Simulation summary

r2SCAN+rVV10 run on PbZrO3 (lead zirconium oxide) (space group R-3), at 600 K finished: lattice thermal conductivity = 2.6 W/(m K), isotopically pure lattice thermal conductivity = 2.6 W/(m K), lattice thermal conductivity in 100 nm grains = 2.0 W/(m K), lattice thermal diffusivity = 1.1 mm²/s, isochoric heat capacity = 2.39 MJ/(m³ K), heat capacity weighted anharmonic linewidth percent of frequency = 5.5
r2SCAN run on Si (elemental silicon) (space group C2/m), at 600 K finished: lattice thermal conductivity = 27 W/(m K), isotopically pure lattice thermal conductivity = 28 W/(m K), lattice thermal conductivity in 100 nm grains = 13 W/(m K), lattice thermal diffusivity = 15 mm²/s, isochoric heat capacity = 1.86 MJ/(m³ K), heat capacity weighted anharmonic linewidth percent of frequency = 0.83
r2SCAN run on SrMgB2O5 (space group P21/c), at 600 K finished: lattice thermal conductivity (a) = 1.1 W/(m K), lattice thermal conductivity (b) = 1.8 W/(m K), lattice thermal conductivity (c) = 1.7 W/(m K)
r2SCAN run on Y4Zr3O12 (space group P-1), at 600 K finished: lattice thermal conductivity (a) = 3.4 W/(m K), lattice thermal conductivity (b) = 3.9 W/(m K), lattice thermal conductivity (c) = 3.0 W/(m K)
r2SCAN run on PdSe2 (palladium diselenide) (space group C2/c), at 600 K finished: lattice thermal conductivity (a) = 4.0 W/(m K), lattice thermal conductivity (b) = 2.3 W/(m K), lattice thermal conductivity (c) = 5.2 W/(m K)
r2SCAN run on Ba2LaSbO6 (space group C2/m), at 300 K finished: lattice thermal conductivity (a) = 1.4 W/(m K), lattice thermal conductivity (b) = 1.4 W/(m K), lattice thermal conductivity (c) = 1.5 W/(m K)
r2SCAN run on Y2BeO4 (space group Pnma), at 300 K finished: lattice thermal conductivity = 4.0 W/(m K), isotopically pure lattice thermal conductivity = 4.1 W/(m K), lattice thermal conductivity in 100 nm grains = 3.0 W/(m K), lattice thermal diffusivity = 1.7 mm²/s, isochoric heat capacity = 2.33 MJ/(m³ K), heat capacity weighted anharmonic linewidth percent of frequency = 4.1
r2SCAN+rVV10 run on Ba2Ca2BiPO (space group I4mm), at 600 K finished: lattice thermal conductivity (a) = 1.7 W/(m K), lattice thermal conductivity (b) = 1.7 W/(m K), lattice thermal conductivity (c) = 0.73 W/(m K)
r2SCAN run on MgCdS2 (space group P-4m2), at 300 K finished: lattice thermal conductivity (a) = 10 W/(m K), lattice thermal conductivity (b) = 10 W/(m K), lattice thermal conductivity (c) = 6.5 W/(m K)
r2SCAN run on PdSeO3 (space group Pnma), at 600 K finished: lattice thermal conductivity = 3.1 W/(m K), isotopically pure lattice thermal conductivity = 3.2 W/(m K), lattice thermal conductivity in 100 nm grains = 2.5 W/(m K), lattice thermal diffusivity = 1.1 mm²/s, isochoric heat capacity = 2.75 MJ/(m³ K), heat capacity weighted anharmonic linewidth percent of frequency = 4.0
r2SCAN run on GaAl3O6 (space group R-3), at 600 K finished: lattice thermal conductivity (a) = 8.0 W/(m K), lattice thermal conductivity (b) = 8.0 W/(m K), lattice thermal conductivity (c) = 8.7 W/(m K)
r2SCAN run on olivine-type NaLuSiO4, at 300 K finished: lattice thermal conductivity = 6.0 W/(m K), isotopically pure lattice thermal conductivity = 6.1 W/(m K), lattice thermal conductivity in 100 nm grains = 3.8 W/(m K), lattice thermal diffusivity = 2.5 mm²/s, isochoric heat capacity = 2.37 MJ/(m³ K), heat capacity weighted anharmonic linewidth percent of frequency = 1.5
r2SCAN+U run on Y3VO6 (space group Cmc21), at 600 K finished: lattice thermal conductivity (a) = 2.5 W/(m K), lattice thermal conductivity (b) = 2.3 W/(m K), lattice thermal conductivity (c) = 3.0 W/(m K)
r2SCAN+rVV10 run on Ba3Cu2Zn2As4 (space group P-3m1), at 300 K finished: lattice thermal conductivity = 3.4 W/(m K), isotopically pure lattice thermal conductivity = 3.4 W/(m K), lattice thermal conductivity in 100 nm grains = 2.3 W/(m K), lattice thermal diffusivity = 2.1 mm²/s, isochoric heat capacity = 1.65 MJ/(m³ K), heat capacity weighted anharmonic linewidth percent of frequency = 2.0
r2SCAN+U+rVV10 run on K2Mn3Cl8 (space group C2/m), at 300 K finished: lattice thermal conductivity = 1.3 W/(m K), isotopically pure lattice thermal conductivity = 1.3 W/(m K), lattice thermal conductivity in 100 nm grains = 1.0 W/(m K), lattice thermal diffusivity = 0.86 mm²/s, isochoric heat capacity = 1.47 MJ/(m³ K), heat capacity weighted anharmonic linewidth percent of frequency = 5.6
r2SCAN run on KCuO (space group I4/mmm), at 300 K finished: lattice thermal conductivity (a) = 2.8 W/(m K), lattice thermal conductivity (b) = 2.8 W/(m K), lattice thermal conductivity (c) = 2.8 W/(m K)
r2SCAN run on Sr3Ga3SbSi2O14 (space group P321), at 600 K finished: lattice thermal conductivity = 1.3 W/(m K), isotopically pure lattice thermal conductivity = 1.3 W/(m K), lattice thermal conductivity in 100 nm grains = 1.2 W/(m K), lattice thermal diffusivity = 0.45 mm²/s, isochoric heat capacity = 2.84 MJ/(m³ K), heat capacity weighted anharmonic linewidth percent of frequency = 5.9
r2SCAN run on α-thorium orthosilicate, at 600 K finished: lattice thermal conductivity (a) = 6.8 W/(m K), lattice thermal conductivity (b) = 6.8 W/(m K), lattice thermal conductivity (c) = 8.5 W/(m K)
r2SCAN run on CaB4S7 (space group Pmn21), at 600 K finished: lattice thermal conductivity (a) = 1.1 W/(m K), lattice thermal conductivity (b) = 1.7 W/(m K), lattice thermal conductivity (c) = 2.0 W/(m K)
r2SCAN+rVV10 run on W3MoSe8 (space group P-6m2), at 600 K finished: lattice thermal conductivity (a) = 26 W/(m K), lattice thermal conductivity (b) = 26 W/(m K), lattice thermal conductivity (c) = 0.72 W/(m K)
r2SCAN run on TeO3 (tellurium(VI) oxide) (space group P6322), at 600 K finished: lattice thermal conductivity = 20 W/(m K), isotopically pure lattice thermal conductivity = 20 W/(m K), lattice thermal conductivity in 100 nm grains = 12 W/(m K), lattice thermal diffusivity = 5.7 mm²/s, isochoric heat capacity = 3.43 MJ/(m³ K), heat capacity weighted anharmonic linewidth percent of frequency = 1.6
r2SCAN+U run on RbVO(PO4) (rubidium vanadyl phosphate) (space group P212121), at 600 K finished: lattice thermal conductivity (b) = 0.88 W/(m K), lattice thermal conductivity (c) = 0.86 W/(m K)
r2SCAN run on wurtzite-derived Mg2PN3, at 300 K finished: lattice thermal conductivity = 28 W/(m K), isotopically pure lattice thermal conductivity = 28 W/(m K), lattice thermal conductivity in 100 nm grains = 14 W/(m K), lattice thermal diffusivity = 11 mm²/s, isochoric heat capacity = 2.43 MJ/(m³ K), heat capacity weighted anharmonic linewidth percent of frequency = 0.91
r2SCAN run on GdBi2AuO6 (space group P2/m), at 300 K finished: lattice thermal conductivity (a) = 4.8 W/(m K), lattice thermal conductivity (b) = 5.6 W/(m K), lattice thermal conductivity (c) = 5.8 W/(m K)
r2SCAN run on MgBe2N2 (space group P-3m1), at 300 K finished: lattice thermal conductivity (a) = 47 W/(m K), lattice thermal conductivity (b) = 47 W/(m K), lattice thermal conductivity (c) = 27 W/(m K)
r2SCAN run on Bi6SeO12 (space group R-3), at 300 K finished: lattice thermal conductivity (a) = 1.3 W/(m K), lattice thermal conductivity (b) = 1.3 W/(m K), lattice thermal conductivity (c) = 2.3 W/(m K)
r2SCAN run on AgMgRhF6 (space group P-31c), at 600 K finished: lattice thermal conductivity = 1.2 W/(m K), isotopically pure lattice thermal conductivity = 1.2 W/(m K), lattice thermal conductivity in 100 nm grains = 1.1 W/(m K), lattice thermal diffusivity = 0.42 mm²/s, isochoric heat capacity = 2.85 MJ/(m³ K), heat capacity weighted anharmonic linewidth percent of frequency = 6.3
r2SCAN run on melilite-type Pr2Be2GeO7, at 600 K finished: lattice thermal conductivity = 4.0 W/(m K), isotopically pure lattice thermal conductivity = 4.0 W/(m K), lattice thermal conductivity in 100 nm grains = 2.8 W/(m K), lattice thermal diffusivity = 1.3 mm²/s, isochoric heat capacity = 3.11 MJ/(m³ K), heat capacity weighted anharmonic linewidth percent of frequency = 4.0
r2SCAN run on SrCu(SeO3)2 (space group C2/c), at 600 K finished: lattice thermal conductivity = 1.6 W/(m K), isotopically pure lattice thermal conductivity = 1.6 W/(m K), lattice thermal conductivity in 100 nm grains = 1.4 W/(m K), lattice thermal diffusivity = 0.62 mm²/s, isochoric heat capacity = 2.50 MJ/(m³ K), heat capacity weighted anharmonic linewidth percent of frequency = 5.4
r2SCAN+rVV10 run on Mg2CdTeSe2 (space group Cmc21), at 300 K finished: lattice thermal conductivity (a) = 3.9 W/(m K), lattice thermal conductivity (b) = 4.3 W/(m K), lattice thermal conductivity (c) = 5.0 W/(m K)
r2SCAN run on SrBiO2Cl (space group Cmcm), at 300 K finished: lattice thermal conductivity = 3.0 W/(m K), isotopically pure lattice thermal conductivity = 3.1 W/(m K), lattice thermal conductivity in 100 nm grains = 2.6 W/(m K), lattice thermal diffusivity = 1.7 mm²/s, isochoric heat capacity = 1.81 MJ/(m³ K), heat capacity weighted anharmonic linewidth percent of frequency = 3.0
r2SCAN run on CN (space group Pnnm), at 600 K finished: lattice thermal conductivity = 160 W/(m K), isotopically pure lattice thermal conductivity = 160 W/(m K), lattice thermal conductivity in 100 nm grains = 95 W/(m K), lattice thermal diffusivity = 35 mm²/s, isochoric heat capacity = 4.62 MJ/(m³ K), heat capacity weighted anharmonic linewidth percent of frequency = 0.35